Calculated properties

r²SCAN+U run on Cs2FeO(PO4) [Pmn21] finished: total magnetization per formula unit = 0.00 μ_B
r²SCAN run on AuCu3-type USn3 (remark: not the ground state; doubtful) finished: total magnetization per formula unit = 2.48 μ_B
r²SCAN+rVV10 run on Mg2CdTe3 [Cmc21] finished: total magnetization per formula unit = 0.00 μ_B
r²SCANh run on T2-MgAl2C2 finished: total magnetization per formula unit = 0.00 μ_B
r²SCAN+rVV10 run on Ba2NpSe2S2 [I4/mmm] finished: total magnetization per formula unit = 0.00 μ_B
r²SCAN run on Mg2Be5Se2I10 [P1] finished: total magnetization per formula unit = 0.00 μ_B
r²SCAN run on ilmenite lithium niobate finished: total magnetization per formula unit = 0.00 μ_B
r²SCAN run on VFe [Fd-3m] finished: total magnetization per formula unit = 1.0 μ_B
HSE run on Cs2RhF6 [P-3m1] (remark: another spin order may be lower) finished: total magnetization per formula unit = 1.00 μ_B
GGA-PBEsol run on K2Cu2CrTe4 [C2/m] (remark: other calculations of this phase find no net moment) finished: total magnetization per formula unit = 2.86 μ_B
r²SCAN run on WRu3 [P-6m2] finished: total magnetization per formula unit = 0.00 μ_B
r²SCAN run on CaFeIn3O4 [R-3m] (remark: the magnetic order is undecided) finished: total magnetization per formula unit = 0.00 μ_B